{"compound": "rhombohedral Sc2Hf2Zr", "space_group": "No. 166", "method": "r²SCAN", "formation energy [eV per atom]": 0.09}
{"compound": "monoclinic InGa2Al3P6", "space_group": "No. 5", "method": "r²SCAN", "formation energy [eV per atom]": -0.60}